DFT results

RbSnCl2I in P21/m, (110) surface, 9.2 Å film | hybrid DFT (HSE06) | surface energy σ 0.06 J/m²
orthorhombic InAlF4 in No. 26, (100) facet | DFT (r2SCAN) | surface energy σ 0.13 J/m²
MgPt3 in R-3m, (10-11) surface | r2SCAN+rVV10 (remark: perhaps lowered by a distortion) | surface energy σ 1.60 J/m²
orthorhombic W3B in No. 63, (100) facet, W3B termination above W3B | DFT (r2SCAN) | surface energy σ 3.95 J/m²
triclinic Gd2Mo4O15 in No. 2, (1-10) facet, O termination above Gd and O | DFT (r2SCAN) | surface energy σ 0.42 J/m²
orthorhombic MgPt3Sn5 in No. 44, (101) facet | DFT (r2SCAN) | surface energy σ 0.74 J/m²
rhombohedral CoAu7Bi6Sb10 in No. 148, (01-15) facet, spin-paired calculation | DFT (r2SCAN) | surface energy σ 0.54 J/m²
hexagonal SrNi2Pt3 in No. 191, (21-32) facet | DFT (r2SCAN) | surface energy σ 1.71 J/m²
MgFeScO4 in P4122, (110) surface | r2SCAN+U (remark: may be polar) | surface energy σ 1.81 J/m²
Dy2Fe14Al3 in R-3m, (11-23) surface | DFT (r2SCAN) | surface energy σ 1.85 J/m²
orthorhombic Ba4In6O13 in No. 45, (010) facet | DFT (r2SCAN) | surface energy σ 1.09 J/m²
monoclinic CaNd3Ru4O12 in No. 6, (010) facet | DFT (r2SCAN) | surface energy σ 1.52 J/m²